{"formula": "Ga3Ni8Mn4Ge", "sg": "R-3m, rhombohedral", "xc": "r2SCAN", "net magnetization [Bohr magnetons per atom]": 1.16}